r2SCAN+rVV10 shifted to the HSE06 gap run on K3CdBr5 (I4/mcm) finished: long-wavelength refractive index = 1.74, high-frequency relative permittivity = 3.04, real refractive index (589 nm) = 1.78, long-wavelength birefringence = 0.022, birefringence (λ = 589 nm) = 0.024, Abbe number (νd) = 30
r2SCAN shifted to the HSE06 gap run on Rb3TeO3F3 (R3) finished: long-wavelength refractive index = 1.57, high-frequency relative permittivity = 2.46, real refractive index (589 nm) = 1.58, long-wavelength birefringence = 0.014, birefringence (λ = 589 nm) = 0.015, Abbe number (νd) = 51
r2SCAN+rVV10 shifted to the HSE06 gap run on CaAg2SiTe4 (I-42m) finished: long-wavelength refractive index = 2.72, high-frequency relative permittivity = 7.41, real refractive index (589 nm) = 3.21, long-wavelength birefringence = 0.032, birefringence (λ = 589 nm) = 0.046, threshold energy for direct absorption of 1 per micrometer = 2.16 eV
r2SCAN+rVV10 shifted to the HSE06 gap run on C2H10Co2F4N2O6P2 (C2/c) finished: long-wavelength refractive index = 1.50, high-frequency relative permittivity = 2.25, real refractive index (589 nm) = 1.51, long-wavelength birefringence = 0.032, birefringence (λ = 589 nm) = 0.035, Abbe number (νd) = 90
r2SCAN+rVV10 shifted to the HSE06 gap run on K6SBr2Cl2 (C2/m) finished: long-wavelength refractive index = 1.59, high-frequency relative permittivity = 2.52, real refractive index (589 nm) = 1.63, long-wavelength birefringence = 0.021, birefringence (λ = 589 nm) = 0.040, Abbe number (νd) = 15
r2SCAN+rVV10 shifted to the HSE06 gap run on C4H5N3 (Cmc2_1) finished: long-wavelength refractive index = 1.66, high-frequency relative permittivity = 2.75, real refractive index (589 nm) = 1.68, long-wavelength birefringence = 0.134, birefringence (λ = 589 nm) = 0.142, Abbe number (νd) = 50
r2SCAN shifted to the HSE06 gap run on ordered Ge0.3125Si0.6875 (Cm) finished: long-wavelength refractive index = 3.44, high-frequency relative permittivity = 11.9, real refractive index (589 nm) = 3.98, long-wavelength birefringence = 0.013, birefringence (λ = 589 nm) = 0.031, threshold energy for direct absorption of 1 per micrometer = 2.41 eV
r2SCAN+rVV10 shifted to the HSE06 gap run on Cu2GaAlTe4 (I-4) finished: long-wavelength refractive index = 3.00, high-frequency relative permittivity = 9.03, real refractive index (589 nm) = 3.64, long-wavelength birefringence = 0.011, birefringence (λ = 589 nm) = 0.039, threshold energy for direct absorption of 1 per micrometer = 1.78 eV
r2SCAN shifted to the HSE06 gap+SOC run on Na2Mg2BiAs (P4mm) finished: long-wavelength refractive index = 3.03, high-frequency relative permittivity = 9.18, real refractive index (589 nm) = 3.53, long-wavelength birefringence = 0.102, birefringence (λ = 589 nm) = 0.184, threshold energy for direct absorption of 1 per micrometer = 0.99 eV
r2SCAN+rVV10 shifted to the HSE06 gap run on vacancy-ordered double perovskite cesium hexaiodostannate finished: long-wavelength refractive index = 2.19, high-frequency relative permittivity = 4.81, real refractive index (589 nm) = 2.21, threshold energy for direct absorption of 1 per micrometer = 1.26 eV, computed absorption edge offset above Eg = 0.49 eV, threshold energy for direct absorption of 10 per micrometer = 2.25 eV
r2SCAN shifted to the HSE06 gap run on NaPHSe3 (C2/m) finished: long-wavelength refractive index = 2.43, high-frequency relative permittivity = 5.93, real refractive index (589 nm) = 2.65, long-wavelength birefringence = 0.160, birefringence (λ = 589 nm) = 0.205, threshold energy for direct absorption of 1 per micrometer = 2.64 eV
r2SCAN shifted to the HSE06 gap run on CaWN3 (C2/m) finished: long-wavelength refractive index = 2.78, high-frequency relative permittivity = 7.71, real refractive index (589 nm) = 3.13, long-wavelength birefringence = 0.676, birefringence (λ = 589 nm) = 1.560, threshold energy for direct absorption of 1 per micrometer = 1.54 eV